First-principles data

P6222 NbSi2(10-11) on P63mc AlN(10-10) by r²SCAN+rVV10 => shortest nearest-neighbor distance across the interface 1.79 Å, dipole potential step across the interface 0.669 eV
NbTaZnO6 (P2_12_12), T = 300 K by DFT-r2SCAN => ω at 50% κ_ph accumulation (100 nm grains) 69 1/cm, ω at 90% κ_ph accumulation (100 nm grains) 271 1/cm
CaNpO8Se2 (P-1) by DFT-r2SCAN => NN Se–O separation 1.67 Å, NN Np–O separation 1.76 Å, NN Ca–O separation 2.32 Å
PtCu4Zn5 (P4/mmm) by DFT-r2SCAN => elastic modulus c11 165 GPa, elastic modulus c12 136 GPa, elastic modulus c13 139 GPa, elastic modulus c33 152 GPa, elastic modulus c44 99.1 GPa, elastic modulus c66 91.1 GPa
monoclinic TaAs2(20-1) deposited on SiO2(001) [I-42d] by r²SCAN+rVV10 (remark: this method failed a lab check: work of separation) => interfacial work of separation 1.32 J m⁻²
BaH2 (Pnma) by DFT-r2SCAN => ΔE_f -0.64 eV/atom; vs measured: formation enthalpy -177 kJ/mol (298 K)
cobalt sulfarsenide (P2_13) by DFT-PBEsol => calculated electronic band gap 0.84 eV; vs measured: CoAsS (cobaltite, Pca21): band gap 0.6 eV (298 K)
amorphous 25In2O3-36.2SnO2-23.8GeO2-15ZnO (mol%) by r²SCAN+rVV10 (remark: a learned potential made the glass) => density 6.21 g/cm3
HfK2Br4Cl2 (C2/m) by r²SCAN+rVV10 => electric field gradient V_zz at Cl 4.72 ×10²¹ V/m², electric field gradient asymmetry η at the chlorine nucleus 0.19, Cl quadrupolar coupling magnitude 9.32 MHz, highest nuclear quadrupole resonance frequency of chlorine 4.69 MHz
VWSe2Te2 (P3m1) by rVV10 => lowest ω_opt(Γ) (< 0 if imaginary) 21.52 1/cm
Cr4VTa (F-43m) by DFT-r2SCAN => reflectance at a wavelength of 450 nm 61 %, reflectance at a wavelength of 550 nm 68 %, reflectance at a wavelength of 633 nm 66 %, reflectance at a wavelength of 650 nm 67 %
CrRb3Br6 (R-3c) by r²SCAN+U+rVV10 => electron density-of-states effective mass 5.9 m₀, effective density of states at the conduction band edge at 300 K 3.6e+20 cm^-3, energy separation to the next conduction band of the same spin 0.00 eV, energy separation to the opposite-spin conduction band minimum 1.57 eV, m_h* 4.0 m₀, m_dh* 6.5 m₀
Zn7Cu2Zr3 (R-3m) by DFT-r2SCAN => μ_0M 0.16 T, electron spin polarisation at ε_F -22 %
amorphous 22.7Y2O3-43.8HfO2-19.5Al2O3-14.1La2O3 (mol%) by r²SCAN+rVV10 (remark: a learned potential made the glass) => density 6.208 g/cm3, Young's modulus (Y) 110.250 GPa, mean number of nearest neighbours around a cation 5.883, average bond length 2.191 Å, energy of formation ΔE_f -3.658 eV/atom
ScY3O6 (R-3) by MACE-MPA-0 (machine-learned potential) => ΔE_f -3.71 eV/atom
BaB2Se6 (Cmce) by DFT-r2SCAN => elastic modulus c11 52.1 GPa, elastic modulus c12 37.7 GPa, elastic modulus c13 7.3 GPa, elastic modulus c22 66.2 GPa, elastic modulus c23 9.1 GPa, elastic modulus c33 30.2 GPa